{"formula": "RuPdAl2", "sg": "P4/mmm", "xc": "DFT-r2SCAN", "imaginary part of the interband dielectric function at 3 eV": 7.9, "imaginary part of the interband dielectric function at 5 eV": 7.2}
{"formula": "BaYNiO4", "sg": "I4mm", "xc": "r²SCAN+U", "imaginary part of the interband dielectric function at 3 eV": 1.3, "imaginary part of the interband dielectric function at 5 eV": 1.6}